[r2SCAN meta-GGA] Mg3Al13 (Amm2): distance between nearest aluminum atoms = 2.82 Å, minimum magnesium–aluminum bond distance d_min = 2.85 Å
[r2SCAN meta-GGA] V12CoSn3 (#47): distance between nearest vanadium atoms = 2.21 Å, minimum vanadium–cobalt bond distance d_min = 2.57 Å, minimum vanadium–tin bond distance d_min = 2.72 Å
[r2SCAN+rVV10] RbRhIrSb2 (I-4m2): minimum iridium–antimony bond distance d_min = 2.58 Å, minimum rhodium–antimony bond distance d_min = 2.58 Å, minimum rubidium–antimony bond distance d_min = 3.67 Å
[r2SCAN meta-GGA] ZrPt5Zn4 (#123): minimum platinum–zinc bond distance d_min = 2.63 Å, minimum zirconium–platinum bond distance d_min = 2.89 Å
[r2SCAN meta-GGA] Ag2CrO4 (#70): minimum chromium–oxygen bond distance d_min = 1.66 Å, minimum silver–oxygen bond distance d_min = 2.20 Å
[r2SCAN meta-GGA] LaIrIn3 (Pnma): minimum iridium–indium bond distance d_min = 2.66 Å, minimum lanthanum–iridium bond distance d_min = 3.25 Å
[r2SCAN+rVV10] Pa2Se4Cl (#46): minimum protactinium–selenium bond distance d_min = 2.77 Å, minimum protactinium–chlorine bond distance d_min = 2.79 Å
[r2SCAN meta-GGA] Sr3(AsO4)2 (#166): minimum arsenic–oxygen bond distance d_min = 1.68 Å, minimum strontium–oxygen bond distance d_min = 2.39 Å
[r2SCAN+U] U(PO4)Cl (#63): minimum phosphorus–oxygen bond distance d_min = 1.52 Å, minimum uranium–oxygen bond distance d_min = 2.21 Å, minimum uranium–chlorine bond distance d_min = 2.82 Å
[r2SCAN+rVV10] Ag4SnSe4 (#63): minimum tin–selenium bond distance d_min = 2.55 Å, minimum silver–selenium bond distance d_min = 2.62 Å
[r2SCAN+U] Ra4YbMn3O12 (#166): minimum manganese–oxygen bond distance d_min = 1.87 Å, minimum ytterbium–oxygen bond distance d_min = 2.18 Å, minimum radium–oxygen bond distance d_min = 2.90 Å
[r2SCAN+rVV10] Sr3Bi2Se6 (#166): minimum bismuth–selenium bond distance d_min = 2.88 Å, minimum strontium–selenium bond distance d_min = 3.08 Å